DFT results

DFT (r2SCAN) gives CuNbZr in #129 an incompressibility of 136 GPa.

PET-OMat-S (machine-learned potential) predicts that Rh4Nb3TaLa2 in #21 has an incompressibility of 117 GPa.

r2SCAN+rVV10 predicts that Ca3B2N4 in #221 has an incompressibility of 92 GPa.

DFT (r2SCAN) gives CuCa2F6 in #64 an incompressibility of 86 GPa.

DFT (r2SCAN) predicts that NiTa4As in #97 has an incompressibility of 231 GPa.

DFT (r2SCAN) gives Pt3Ac in #221 an incompressibility of 140 GPa.

r2SCAN+rVV10 gives RuTl2Cl6 in #139 an incompressibility of 25 GPa.

DFT (r2SCAN) gives GaCoFe3 in #166 an incompressibility of 168 GPa.